Computed values

Crystal  Space group  Case  Theory  ΔE for site exchange of a nearby atom pair [eV]
As1 O8 Sc2 V1  I4̄m2  arsenic–vanadium anti-site defect pair, charge: 0  r2SCAN  -0.06
perovskite Ti₃AlN  -  aluminum–titanium anti-site defect pair, charge: 0  r2SCAN  1.55
Zr2Au  I4/mmm  Au and Zr on each other's sites, charge: 0  r2SCAN  2.11
Al3 Ru1 Sc2  P6₃/mmc  aluminum–ruthenium anti-site defect pair, charge: 0  r2SCAN  0.59
Cr2 Pd1 Te4  Fd3̄m  chromium–palladium anti-site defect pair, charge: 0  r2SCAN+rVV10  -0.03
Cd2 Tb1  P6/mmm  cadmium–terbium anti-site defect pair, charge: 0  r2SCAN  1.62
F1 In1 O3 Te1  P2₁/c  indium–tellurium anti-site defect pair, charge: 0  r2SCAN+rVV10  1.66
magnesium aluminate spinel  -  aluminum–magnesium anti-site defect pair, charge: 0  r2SCAN  0.47
B2 Cr1 Mg2 Rh5  P4/mbm  chromium–magnesium anti-site defect pair, charge: 0  r2SCAN  0.44